Computed values

Formula  Symmetry  Method  Remark  Total magnetic moment [μB per formula unit]
Li2SrNb2O7  Cmc21  r2SCAN  -  0.00
Heusler Co₂VGa  -  r²SCAN+D4  -  2.0
CrTaSe₄  No. 31  rev-vdW-DF2  another spin order may be lower  2.71
Ta₅Mn₄Fe  No. 123  WC  -  0.64
BiAs  No. 160  r2SCAN  -  0.00
MnCoRhSb  F-43m  r2SCAN  -  6.0
Sc2HfZrO  P4/mmm  r2SCAN  -  0.00
stannite Cu2HgGeTe4  I-42m  HSEsol  -  0.00
wurtzite CdTe  -  r²SCAN+rVV10  -  0.00
K₂ZrO₃  No. 12  r²SCAN+rVV10  -  0.00
TiVCo₄Ge₂  No. 123  r2SCAN  -  5.00
Sc₃ZrN₄  No. 194  r2SCAN  -  0.00
NiV2S4  Fd-3m  PBEsol  -  0.80
Li₂CrO₂  No. 71  r²SCAN+rVV10  -  0.00
Rb₅I₃BrCl  No. 160  r²SCAN+rVV10  -  0.00
MgIn  R-3m  r2SCAN  -  0.00
MnH₂Cl₆  No. 15  r²SCAN+U+rVV10  -  3.00
Mg₄CdS₅  No. 87  HSEsol  -  0.00
MgFeB₄  No. 65  r2SCAN  -  0.00
Sr2Ta2O7  Cmcm  HSE06  -  0.00
LaBiRuO5  Imm2  r²SCAN+rVV10  -  0.00
Mn₃Pt₅  No. 65  r2SCAN  -  4.33
EuB₃C₃  No. 223  PBE  -  6.39
ZrIn₃  No. 139  r2SCAN  -  0.00
ThPtAl₄  No. 63  r2SCAN  -  0.00
Fe₄Co₆NiPd₅  No. 2  PBEsol  another spin order may be lower  23.30
Hf₄AsN₄Te  No. 194  r2SCAN  -  0.00
SnIrS  No. 29  r²SCAN+rVV10  -  0.00
CeThPoO6  Cm  r2SCAN  -  0.00
CsYMnCl6  P-31c  BLYP  another spin order may be lower  5.00
La3CuGeSe7  P63  r²SCAN+rVV10  -  0.00
O3-KCrS₂  -  TASK  -  3.0